Computed values

ZrNb4Mn5 (space group P4/mmm) was studied in PBEsol+DMFT, where its electronic heat capacity coefficient γ equals 16.46 mJ/(mol K²).
Within PBEsol+DMFT, CrCo3Ni (space group Cm) is found to have an electronic heat capacity coefficient γ of 59.20 mJ/(mol K²).
Within PBEsol+DMFT, Sr2Ni2Al (space group Immm) is found to have an electronic heat capacity coefficient γ of 5.235 mJ/(mol K²).
Ti6Si2BC (space group C2/m) (+2% biaxial strain in the (001) plane, other dimensions held) was studied in PBEsol+DMFT, where its electronic heat capacity coefficient γ equals 18.95 mJ/(mol K²).
Experimentally, Ti3C2Ge (P63/mmc) has a Sommerfeld coefficient of 6.42 mJ/(mol K²) (MAX phase, low-temperature heat capacity). Ti3C2Ge (space group P63/mmc) was studied in PBEsol+DMFT, where its electronic heat capacity coefficient γ equals 5.490 mJ/(mol K²).
Within PBEsol+DMFT, BaNiGe3 (space group Fmm2) is found to have an electronic heat capacity coefficient γ of 4.575 mJ/(mol K²).
Within PBEsol+DMFT, Ni5AlSe2 (space group I4/mmm) (+0.75% biaxial strain in the (001) plane) is found to have an electronic heat capacity coefficient γ of 14.288 mJ/(mol K²).
1T-TiSe2 was studied in PBEsol+DMFT, where its electronic heat capacity coefficient γ equals 1.707 mJ/(mol K²).
V5Se4 (space group I4/m) was studied in PBEsol+DMFT, where its electronic heat capacity coefficient γ equals 24.597 mJ/(mol K²).
Within PBEsol+DMFT, Ni5Al (space group Cmmm) (-1.5% uniaxial strain along [001]) is found to have an electronic heat capacity coefficient γ of 44.940 mJ/(mol K²).
Sr2Cu3S2O3 (space group Imm2) was studied in PBEsol+DMFT, where its electronic heat capacity coefficient γ equals 13.31 mJ/(mol K²).
V7Ni (space group I4/mmm) was studied in PBEsol+DMFT, where its electronic heat capacity coefficient γ equals 21.224 mJ/(mol K²).